DFT results

Q: What does r2SCAN with HSE06 band edges give for interstitial O in hexagonal Y2O2S [P-3m1]?
A: The photoluminescence linewidth at room temperature for recombination of a conduction-band electron with the defect in charge state +1 is 0.54 eV.

Q: What does DFT-r2SCAN give for Al<sub>2</sub>Mg<sub>2</sub>SrN<sub>4</sub> [No. 8]?
A: The V/N is 12.3 Å^3/atom.